According to r2SCAN+rVV10, CsGaAsH (space group P3m1, no. 156) has a unit-cell volume (4 atoms) of 96.16 Å³. At the PBE level, In₂NP (space group P3m1, no. 156) shows a unit-cell volume (Z = 1) of 83.96 Å³. At the HSE06 level, BaSr₂Ti₃O₉ (space group P4/mmm, no. 123) shows a conventional cell volume (Z = 1) of 181.1 Å³. At the r2SCAN level, ScRhPd₂H₂ (space group I4̄m2, no. 119) shows a unit cell volume (Z = 2) of 133.4 Å³ and a volume per atom of 11.12 Å³. According to r2SCAN, titanium dioxide(B) (space group C2/m, no. 12) has a cell volume of 285.4 Å³ and a number of atoms in the cell of 24. At the r2SCAN level, Ba₃Ca₄Gd₃Lu₃NiTe₁₂ (space group R3, no. 146) shows a unit cell volume (hexagonal axes) of 2625 Å³ and a number of formula units Z of 3. According to r2SCAN+rVV10, As2S3 (space group C2) has a unit cell volume of 481.0 Å³, a number of atoms in the cell of 20 and a volume per atom of 24.05 Å³. At the PBEsol level, cubic CsSnI3 (space group Pm-3m) shows a volume of the unit cell of 233.5 Å³, a number of formula units Z of 1 and a volume per atom of 46.69 Å³. According to MACE-MPA-0 (machine-learned potential), Al2GaAs3 (space group Imm2) has a cell volume of 281.8 Å³, a number of atoms in the cell of 12 and a volume per atom of 23.49 Å³. At the HSE06 level, gallium tantalate (space group C2/m, no. 12) shows a cell volume (24 atoms) of 298.0 Å³. According to PBEsol, CaGa₂ (space group R3̄m, no. 166) has a unit cell volume (hexagonal axes) of 435.2 Å³ and a number of formula units Z of 6. At the EAM (force field) level, CoAu₆Al (space group P4/mmm, no. 123) (remark: not the ground state) shows a volume of the unit cell of 129.9 Å³ and a number of formula units Z of 1. According to r2SCAN+U+rVV10, LiMg₃VO₅ (space group Cm, no. 8) has a unit cell volume of 181.2 Å³, a number of atoms in the cell of 20 and a volume per atom of 9.060 Å³. According to r2SCAN+rVV10, Rb₇NbAs₄ (space group Pmn2₁, no. 31) has a unit cell volume (24 atoms) of 850.1 Å³. At the r2SCAN+rVV10+SOC level, Ga₂AlB₂N₅ (space group R3m, no. 160) shows a unit cell volume (hexagonal axes, Z = 3) of 268.3 Å³. According to r2SCAN, Cs₇GdO₅ (space group P1, no. 1) has a unit cell volume (13 atoms) of 374.5 Å³. At the PBEsol level, TiW₂TaSi₄ (space group Pmm2, no. 25) shows a unit-cell volume of 117.6 Å³, a number of formula units Z of 1 and a volume per atom of 14.70 Å³. According to LDA, TiNiSi2 (space group P4/nmm) has a unit cell volume of 102.1 Å³ and a number of formula units Z of 2. According to r2SCAN+rVV10, Sr₃In₂As₄ (space group C2/c, no. 15) has a unit cell volume (Z = 4) of 1041 Å³ and a volume per atom of 28.92 Å³. At the LDA level, AuMgBi (space group P3m1) shows a cell volume V of 67.98 Å³ and a number of formula units Z of 1. At the r2SCAN level, Mg₈AuSn₂ (space group Immm, no. 71) shows a volume of the conventional unit cell (Z = 2) of 481.8 Å³. At the HSE06 level, Cu₂Al₂TeS₃ (space group C2, no. 5) shows a volume of the unit cell (16 atoms) of 330.9 Å³. At the PET-OMAD-S (machine-learned potential) level, Mg3YPd4 (space group P4/mmm) shows a cell volume V of 135.8 Å³, a number of formula units Z of 1 and a volume per atom of 16.98 Å³. At the PBEsol level, V₆GeSi (space group Pm3̄, no. 200) shows a unit cell volume (8 atoms) of 102.2 Å³.